| Formula | Space group | Functional | Remark | Result |
|---|---|---|---|---|
| ZrWC2 | P-6m2, no. 187 | PET-OMat-S (machine-learned potential) | - | unit cell volume 45.94 Å³; number of formula units Z 1; volume per atom 11.49 Å³ |
| PbMgSn2Se4 | Cmmm, no. 65 | WC | - | unit cell volume 405.8 Å³; number of formula units Z 2 |
| B2NAs | C2/m, no. 12 | PET-MAD-S 1.6 (machine-learned potential) | doubtful: it relaxed to a cell whose proportions differ from the given one's by over 8% | unit cell volume (Z = 4) 171.0 Å³ |
| SiGe | Pmma, no. 51 | GGA-PBE | - | unit cell volume 88.32 Å³; number of formula units Z 2 |